We ran SG4 on the (112̄0) surface of rhombohedral GaAlP₂ (space group No. 166) (9.6 Å film) and found that its surface ionisation energy is 5.10 eV.

We ran DFT-r2SCAN on tetragonal CaY₄Pt₅ (space group No. 123) and found that its real part ε_1 of the complex permittivity for 633 nm light is -6.2 and its absorptive part ε_2 of the complex permittivity for 633 nm light is 12.